First-principles data

Task: estimate the PBEsol result for orthorhombic Rh₁₃Cr₃ in Amm2.
Answer: longest Rh bond length in the first coordination shell 2.751 angstrom